We ran r²SCAN+U on post-spinel NaV2O4 (element: Na) and found that its computed band gap after complete Na removal is 0.85 eV.